Simulation summary

Compound	Symmetry	Functional	Remark	Result
Sc2ZrTaN5	C2/m, No. 12	DFT-r2SCAN	-	unit cell volume 456.8 Å³; number of formula units Z 4
Y2HfNbO7	Cm, No. 8	DFT-r2SCAN	-	unit cell volume 594.5 Å³; number of formula units Z 4
TaW4MoN6	P3m1, No. 156	DFT-PBEsol	-	unit cell volume 141.0 Å³; number of formula units Z 1
WAl3N4	P-6m2, No. 187	DFT-PBE	-	unit cell volume (Z = 1) 73.21 Å³
Sr2Sc4S5O3	Amm2, No. 38	DFT-r2SCAN	-	unit cell volume (28 atoms) 514.8 Å³
HfZrCl4	Pm, No. 6	rVV10	-	unit cell volume 130.7 Å³; number of formula units Z 1; volume per atom 21.78 Å³
Cs2NpBr6	Fm-3m, No. 225	DFT-r2SCAN	not the ground state	unit cell volume 1395 Å³; number of atoms in the cell 36; volume per atom 38.75 Å³
Pd4InGe	P-6m2	PET-MAD-S 1.6 (machine-learned potential)	-	unit cell volume (Z = 1) 95.06 Å³
GaBSb2	P3m1, No. 156	DFT-PBEsol	-	unit cell volume (8 atoms) 182.0 Å³; volume per atom 22.75 Å³
NaReSiO6	P2/c, No. 13	DFT-r2SCAN	-	unit cell volume 975.6 Å³; number of formula units Z 8
BaAgPb6	P4/mmm, No. 123	DFT-PBEsol	-	unit cell volume (8 atoms) 259.7 Å³
Al5AgS8	F-43m, No. 216	DFT-r2SCAN	-	unit cell volume 1037 Å³; number of formula units Z 4